HSE06+D3 gives orthorhombic Hf<sub>2</sub>Ba<sub>3</sub>O<sub>7</sub> (space group Cmmm, no. 65) a volume of the unit cell of 371.5 Å³ and a number of formula units Z of 2.
PET-OMat-S (machine-learned potential) gives trigonal Ca<sub>3</sub>SiSe (space group P3m1, no. 156) a volume of the unit cell of 145.2 Å³ and a number of atoms in the cell of 5.